With r2SCAN with HSE06 band edges, we obtain for O substituting for Se in monoclinic GeIrSe in P21 (Wyckoff 2a (0.34, 0.26, 0.94), at the chemical potential limit that most favors the defect) a formation energy in the 0 charge state with the Fermi level at the valence band maximum of 1.94 eV, a formation energy in the -1 charge state with the Fermi level at the valence band maximum of 3.12 eV and a formation energy in the -2 charge state with the Fermi level at the valence band maximum of 4.32 eV.
With r2SCAN with HSE06 band edges, we obtain for C substituting for As in monoclinic BeAs2 (beryllium arsenide) in C2/c (at (0.17, 0.06, 0.93), Wyckoff 8f, defect E_form minimized over allowed chemical potentials) a formation energy in the 0 charge state with the Fermi level at the valence band maximum of 2.66 eV and a formation energy in the -1 charge state with the Fermi level at the valence band maximum of 2.69 eV.
With r2SCAN+rVV10 with HSE06 band edges, we obtain for a Bi-site vacancy in monoclinic bismuth selenide in C2/m (Wyckoff position 4i (0.02, 0, 0.29), at the chemical potential limit that most favours the defect) a formation energy in the +3 charge state with the Fermi level at the valence band maximum of -0.06 eV, a formation energy in the +2 charge state with the Fermi level at the valence band maximum of 0.51 eV, a formation energy in the +1 charge state with the Fermi level at the valence band maximum of 0.49 eV, a formation energy in the -1 charge state with the Fermi level at the valence band maximum of 1.92 eV and a formation energy in the -3 charge state with the Fermi level at the valence band maximum of 2.87 eV.
With r2SCAN with HSE06 band edges, we obtain for a Ga-site vacancy in rhombohedral Ga4CdAs4S in R3m (Wyckoff 3a (0, 0, 0.6), at the chemical potential limit that most favors the defect) (remark: further charges may be stable) a formation energy in the -2 charge state with the Fermi level at the valence band maximum of 3.17 eV and a formation energy in the -3 charge state with the Fermi level at the valence band maximum of 4.14 eV.
Calculations on the H interstitial in orthorhombic ordered CdTe0.75S0.25 in Pmn21 (under the most favorable growth conditions for the defect) with r2SCAN+rVV10 with HSE06 band edges yield a formation energy in the +1 charge state with the Fermi level at the valence band maximum of 0.74 eV and a formation energy in the -1 charge state with the Fermi level at the valence band maximum of 3.31 eV.
With r2SCAN with HSE06 band edges, we obtain for F substituting for O in triclinic Ca4P6O19 in P-1 (Wyckoff position 2i (0.18, 0.97, 0.44), at the chemical potential limit that most favours the defect) a formation energy in the +1 charge state with the Fermi level at the valence band maximum of -2.62 eV, a formation energy in the 0 charge state with the Fermi level at the valence band maximum of 2.42 eV and a formation energy in the -1 charge state with the Fermi level at the valence band maximum of 6.35 eV.
With r2SCAN+rVV10 with HSE06 band edges, we obtain for a S-site vacancy in triclinic niobium trisulfide (Wyckoff position 2i (0.38, 0.38, 0.19), at the chemical potential limit that most favours the defect) a formation energy in the +1 charge state with the Fermi level at the valence band maximum of 0.33 eV and a formation energy in the 0 charge state with the Fermi level at the valence band maximum of 0.70 eV.
Calculations on Zr substituting for Lu in M-type lutetium tantalate in C2/c (under the most favorable growth conditions for the defect) with r2SCAN with HSE06 band edges yield a formation energy in the +1 charge state with the Fermi level at the valence band maximum of -4.03 eV, a formation energy in the 0 charge state with the Fermi level at the valence band maximum of 0.69 eV and a formation energy in the -1 charge state with the Fermi level at the valence band maximum of 6.20 eV.
Calculations on interstitial O in LiNbO3-type zinc metastannate in R3c (under the most favorable growth conditions for the defect) with r2SCAN with HSE06 band edges yield a formation energy in the +2 charge state with the Fermi level at the valence band maximum of 1.61 eV, a formation energy in the +1 charge state with the Fermi level at the valence band maximum of 2.19 eV, a formation energy in the 0 charge state with the Fermi level at the valence band maximum of 3.54 eV, a formation energy in the -1 charge state with the Fermi level at the valence band maximum of 6.51 eV and a formation energy in the -2 charge state with the Fermi level at the valence band maximum of 8.86 eV.
With r2SCAN with HSE06 band edges, we obtain for interstitial H in defect chalcopyrite HgAl2Se4 in I-4 (in the growth that favours it most) a formation energy in the +1 charge state with the Fermi level at the valence band maximum of -0.18 eV and a formation energy in the -1 charge state with the Fermi level at the valence band maximum of 3.78 eV.
Calculations on Mg substituting for Y in orthorhombic CsYCdSe3 (cesium yttrium cadmium selenide) in Cmcm (under the most favorable growth conditions for the defect) with r2SCAN+rVV10 with HSE06 band edges yield a formation energy in the +1 charge state with the Fermi level at the valence band maximum of 0.67 eV, a formation energy in the 0 charge state with the Fermi level at the valence band maximum of 0.79 eV and a formation energy in the -1 charge state with the Fermi level at the valence band maximum of 1.62 eV.
Calculations on F on O's site in Li4Ta3NbO12 in R3 (site 9b at 0.05 0.7 0.36, in the growth that favours it most) with r2SCAN with HSE06 band edges (remark: further charges may be stable) yield a formation energy in the +1 charge state with the Fermi level at the valence band maximum of -3.41 eV.
With r2SCAN with HSE06 band edges, we obtain for antisite Rb on the Th sublattice in monoclinic Rb4ThMo4O16 (rubidium thorium molybdenum oxide) in C2/c (under the most favorable growth conditions for the defect) a formation energy in the +1 charge state with the Fermi level at the valence band maximum of 4.25 eV, a formation energy in the 0 charge state with the Fermi level at the valence band maximum of 5.73 eV, a formation energy in the -1 charge state with the Fermi level at the valence band maximum of 7.25 eV, a formation energy in the -2 charge state with the Fermi level at the valence band maximum of 8.79 eV and a formation energy in the -3 charge state with the Fermi level at the valence band maximum of 11.06 eV.
With r2SCAN with HSE06 band edges, we obtain for interstitial H in BaGe4O9 in P321 (in the growth that favours it most) (remark: The perfect crystal gains by a distortion that a defect or a carrier set off in another calculation, so it is probably unstable at 0 K, and these numbers are for the undistorted form) a formation energy in the +1 charge state with the Fermi level at the valence band maximum of -2.37 eV and a formation energy in the -1 charge state with the Fermi level at the valence band maximum of 6.00 eV.
Calculations on Li on Cd's site in Cd4Te2SeS in I-42m (in the growth that favours it most) with r2SCAN+rVV10 with HSE06 band edges yield a formation energy in the 0 charge state with the Fermi level at the valence band maximum of 1.13 eV and a formation energy in the -1 charge state with the Fermi level at the valence band maximum of 1.20 eV.
With r2SCAN with HSE06 band edges, we obtain for Dy on Ca's site in CaBi2Ta2O9 in Cmc21 (in the growth that favours it most) (remark: further charges may be stable) a formation energy in the +1 charge state with the Fermi level at the valence band maximum of -2.62 eV.
With r2SCAN with HSE06 band edges, we obtain for Mg substituting for Ga in tetragonal ordered Ga0.5Al0.5P in I-42d (under the most favorable growth conditions for the defect) a formation energy in the 0 charge state with the Fermi level at the valence band maximum of 1.62 eV and a formation energy in the -1 charge state with the Fermi level at the valence band maximum of 1.71 eV.
With r2SCAN with HSE06 band edges, we obtain for a Si-site vacancy in beta-calcium metasilicate in P-1 (Wyckoff position 2i (0.23, 0.55, 0.32), at the chemical potential limit that most favours the defect) (remark: further charges may be stable) a formation energy in the +2 charge state with the Fermi level at the valence band maximum of 3.62 eV, a formation energy in the +1 charge state with the Fermi level at the valence band maximum of 4.52 eV, a formation energy in the 0 charge state with the Fermi level at the valence band maximum of 6.05 eV, a formation energy in the -1 charge state with the Fermi level at the valence band maximum of 8.21 eV, a formation energy in the -2 charge state with the Fermi level at the valence band maximum of 11.67 eV and a formation energy in the -3 charge state with the Fermi level at the valence band maximum of 16.30 eV.
With r2SCAN+rVV10 with HSE06 band edges, we obtain for P vacancy in orthorhombic SiP in Cmc21 (site 4a at 0 0.11 0.35, in the growth that favours it most) a formation energy in the +1 charge state with the Fermi level at the valence band maximum of 2.30 eV, a formation energy in the 0 charge state with the Fermi level at the valence band maximum of 2.52 eV, a formation energy in the -1 charge state with the Fermi level at the valence band maximum of 3.25 eV and a formation energy in the -2 charge state with the Fermi level at the valence band maximum of 5.43 eV.
With r2SCAN+rVV10 with HSE06 band edges, we obtain for Li substituting for Mg in trigonal ordered Mg0.5Cd0.5Te in P3m1 (under the most favorable growth conditions for the defect) a formation energy in the +1 charge state with the Fermi level at the valence band maximum of 1.50 eV, a formation energy in the 0 charge state with the Fermi level at the valence band maximum of 1.13 eV and a formation energy in the -1 charge state with the Fermi level at the valence band maximum of 1.28 eV.
With r2SCAN with HSE06 band edges, we obtain for the Mn interstitial in 4H-silicon carbide (under the most favorable growth conditions for the defect) (remark: further charges may be stable) a formation energy in the +4 charge state with the Fermi level at the valence band maximum of 3.50 eV, a formation energy in the +3 charge state with the Fermi level at the valence band maximum of 2.84 eV, a formation energy in the +2 charge state with the Fermi level at the valence band maximum of 2.74 eV, a formation energy in the +1 charge state with the Fermi level at the valence band maximum of 3.73 eV, a formation energy in the 0 charge state with the Fermi level at the valence band maximum of 6.22 eV and a formation energy in the -1 charge state with the Fermi level at the valence band maximum of 8.82 eV.
Calculations on a Cu-site vacancy in orthorhombic HoCuS2 (holmium copper sulfide) in Pnma (under the most favorable growth conditions for the defect) with r2SCAN with HSE06 band edges yield a formation energy in the 0 charge state with the Fermi level at the valence band maximum of 1.07 eV and a formation energy in the -1 charge state with the Fermi level at the valence band maximum of 1.12 eV.
With r2SCAN with HSE06 band edges, we obtain for C substituting for N in orthorhombic zinc silicon nitride (Wyckoff 4a (0.11, 0.15, 0.41), at the chemical potential limit that most favors the defect) a formation energy in the 0 charge state with the Fermi level at the valence band maximum of 2.57 eV and a formation energy in the -1 charge state with the Fermi level at the valence band maximum of 4.43 eV.
Calculations on Zr substituting for Bi in monazite-type bismuth phosphate in P21/c (under the most favorable growth conditions for the defect) with r2SCAN with HSE06 band edges (remark: further charges may be stable) yield a formation energy in the +1 charge state with the Fermi level at the valence band maximum of -2.28 eV.